Task: estimate the r2SCAN+rVV10 result for ordered Cs0.375Rb0.5K0.125Cl in R-3m, rhombohedral.
Answer: 3p-projected electron count per Cl site in the occupied bands 5.8 and VBM-referenced center of mass of the occupied Cl 3p partial DOS -0.33 eV